DFT results

## Ag₅AlAu₂ [#55], neutral antisite Al on the Ag sublattice (site 1 of 3), 32-atom cell, from the pure elements
r2SCAN results
formation energy: -0.15 eV

## Pb7SSe4Te2 [I4mm], neutral Se vacancy (site 4 of 4), 28-atom cell, from the pure elements
GAM results
remark: doubtful: it includes the strain energy of another functional's geometry
formation energy: 1.50 eV

## HfMoSi4 [P4/mmm], neutral Si vacancy (9-fold site), 24-atom cell, from the pure elements
HSE06 results
remark: doubtful: it includes the strain energy of another functional's geometry
formation energy: 2.16 eV

## Ga₄HfV₂ [#139], neutral Hf monovacancy, 28-atom cell, from the pure elements
r2SCAN results
formation energy: 2.06 eV